Calculated properties

Formula	Symmetry	System	Method	ΔE_ads(CO) at the HSE06-D4 level [eV]
CdHgS2	P3m1	(11-20) surface plane	the study of adsorption in HSE06+D4 (starting from r2SCAN+rVV10's structures)	-0.34